DFT results

| Compound | Space group | Case | Theory | Remark | Result |
|---|---|---|---|---|---|
| Cu4Zn2Ga3 | C2/m | - | r²SCAN | - | density of states at the Fermi energy 0.27 per eV per atom |
| tetragonal CoMoNi₂ | I4̄m2 | - | r2SCAN+SOC | - | magnetocrystalline anisotropy K -0.60 MJ/m³; E_MAE -0.17 meV per magnetic atom |
| orthorhombic Al₃Nb₁₂Sn | Pmmm | - | r²SCAN | - | EFG V_zz (Sn) 1.83 ×10²¹ V/m²; asymmetry parameter η of the Sn EFG tensor 0.86 |
| orthorhombic NNb₃Zn | Cmcm | - | r²SCAN | - | formation energy E_f of the most favorable swap defect between two different elements 3.20 eV |
| tetragonal AcNaS₂ | I4₁/amd | - | r2SCAN+rVV10 | - | volume 27.2 Å³ per atom |
| cubic Cl₈FeTl₅ | F4̄3m | - | r2SCAN+U+rVV10 shifted to the HSE06 gap | - | static refractive index n(0) 1.93; optical permittivity ε_opt 3.73; RI at 589 nm 2.07; absorption threshold for vertical transitions at α = 1 μm⁻¹ 2.31 eV; computed offset of the absorption onset above the band gap 0.08 eV; absorption threshold for vertical transitions at α = 10 μm⁻¹ 2.59 eV |
| rhombohedral Al₂S₅SeZn₃ | R3 | - | r²SCAN | - | rms displacement of Zn along c at 298 K 0.109 Å; u_rms of Zn perpendicular to c at 298 K 0.108 Å; rms displacement of Al along c at 298 K 0.093 Å; u_rms of Al perpendicular to c at 298 K 0.097 Å; rms displacement of Se along c at 298 K 0.107 Å; u_rms of Se perpendicular to c at 298 K 0.098 Å |
| orthorhombic EuZn₂ | Imma | - | r²SCAN | - | d ln M/d ln V 0.04; bulk modulus B 46.6 GPa |
| triclinic Br₄CuKLi | P1̄ | - | r2SCAN+rVV10 shifted to the HSE06 gap | - | static refractive index n(0) 1.87; optical permittivity ε_opt 3.50; RI at 589 nm 2.36; birefringence in the long-wavelength limit 0.238; double refraction for 589 nm light 0.919; absorption threshold for vertical transitions at α = 1 μm⁻¹ 2.09 eV |
| ferroelectric LiNbO₃ | R3c | (112̄0) plane strained biaxially by -0.5% | N12 | - | strain energy 0.573 meV per atom; average in-plane stress (tensile positive) -1.222 GPa |
| amorphous As23Ge5Se72 | - | - | r2SCAN+rVV10 | a learned potential made the glass; this method failed its lab check; its conductivities tend to be low | κ_AF at 100 K 0.133 W/mK; κ_AF at 150 K 0.141 W/mK; κ_AF at 200 K 0.144 W/mK; κ_AF at 250 K 0.146 W/mK; κ_AF at 400 K 0.148 W/mK; κ_AF at 500 K 0.148 W/mK |
| Ba2Cu4Sb3As | P-4m2 | - | r²SCAN | - | shortest Cu–As bond length 2.63 Å; shortest Cu–Sb bond length 2.63 Å; shortest Ba–Cu bond length 3.50 Å |
| rhombohedral Pd₃S₂ | R32 | - | r²SCAN | - | bulk elastic modulus 113 GPa |
| orthorhombic ordered ScTe₀.₂Se₀.₈ | Immm | - | r²SCAN | - | elastic stiffness C11 136 GPa; elastic stiffness C12 25.0 GPa; elastic stiffness C13 86.5 GPa; elastic stiffness C22 194 GPa; elastic stiffness C23 26.4 GPa; elastic stiffness C33 137 GPa |
| tetragonal La₂O₂PbSn | P4mm | - | TM | doubtful | near-Fermi-level density of states (DOS, window half-width ≈ 0.4 eV) 0.262 states/eV per atom |
| BaCuSi2P3 | P21/m | at 300 K | r²SCAN | - | κ_L along a in a single 100 nm grain 1.4 W/mK; κ_L ∥ b (within one 100 nm grain) 1.7 W/mK; grain-interior phonon thermal conductivity parallel to c at 100 nm grain size 0.92 W/mK |